Task: estimate the rev-vdW-DF2 result for IrTeI in P3m1, #156.
Answer: net magnetization 0.00 μ_B/atom

Q: What does DD-r2SCANH with spin-orbit coupling give for K4ZnP2 in R-3m?
A: The difference between the lowest direct and fundamental band gaps (E_dir − E_g) in DD-r2SCANH is 0.05 eV.

Task: estimate the r2SCAN+rVV10 result for PbCl2-type CaCl2.
Answer: density 2.72 g cm⁻³, decomposition energy (negative if stable) 33 meV per atom and cohesive energy (E_coh) 4.39 eV per atom
Experiment gives CaCl2 (Pnnm) a cohesive energy of 4.17 eV per atom (heats of formation). Experiment gives CaCl2 (hydrophilite, Pnnm) a density of 2.2 g/cm³ (X-ray).

Q: What does DFT-PBE give for ordered CoGe0.25Si0.75 in R3, #146?
A: The volume is 11.3 Å^3/atom.

Task: estimate the DFT-PBEsol result for Sb4C3 in R-3m, #166.
Answer: density 6.771 g cm⁻³, mean NN distance 2.252 Å, cell parameter a 3.390 Å, cell parameter along the c axis 38.66 Å and average distance from the Sb site to its 4 nearest neighbors 2.452 Å

Task: estimate the DFT-r2SCAN result for SnIn2 in I4/mmm, #139.
Answer: formation energy per atom 0.08 eV per atom

Task: estimate the DFT-PBEsol result for BN in F-43m (-3% biaxial strain in the (110) plane).
Answer: minimum optical phonon frequency ω_min at the Γ point (imaginary modes negative) 1064 cm-1, Tr(κ_L)/3 at room temperature 1092 W m⁻¹ K⁻¹ and κ_l,avg (300 K, no isotope scattering) 2204 W m⁻¹ K⁻¹
Experiment gives unstrained BN (cubic, F-43m) a thermal conductivity of 760 W/(m K) (300 K).

Task: estimate the r2SCAN+rVV10 result for HgK2Te2 in Ibam, #72.
Answer: density 4.72 g cm⁻³ and cohesive energy (E_coh) 2.40 eV per atom

Task: estimate the DFT-r2SCAN result for Al3ScLi4 in Im-3m, #229.
Answer: density 1.91 g cm⁻³, cohesive energy (E_coh) 2.69 eV per atom and D(E_F) 0.244 per eV per atom

Q: What does PBE+D3(BJ) give for an atomically thin sheet of MoTaS4 in Pmmn, #59 (2-layer slab)?
A: The cleaving energy is 0.58 J/m^2.

Task: estimate the r2SCAN+rVV10 result for ScBr3 in C2/c.
Answer: formation energy per atom -1.90 eV per atom
As measured, ScBr3 (R-3) has a formation enthalpy of -743.1 kJ/mol (298 K).

Task: estimate the r2SCANh result for M-type TaLuO4 in C2/c, #15.
Answer: calculated smallest direct band-gap energy E_g,dir 5.68 eV, density 9.87 g cm⁻³ and decomposition energy (negative if stable) -61 meV per atom
In the lab, TaLuO4 (phase not stated) shows a density of 9.75 g/cm³.